r²SCAN predicts that LaScCu2O2Te2 (space group P4mm) has a lowest zone-center optical phonon frequency (negative if imaginary) of 33.14 cm-1.

GGA-PBEsol predicts that Al3Ru2 (space group P-3m1) has a lowest zone-center optical phonon frequency (negative if imaginary) of 152.7 cm-1.

r²SCAN predicts that MgAg2GeSe4 (space group No. 82) (+1.6% uniaxial strain along [100]) has a lowest zone-center optical phonon frequency (negative if imaginary) of 19.79 cm-1.

r²SCAN predicts that HCl (space group No. 186) has a lowest zone-center optical phonon frequency (negative if imaginary) of -185.0 cm-1.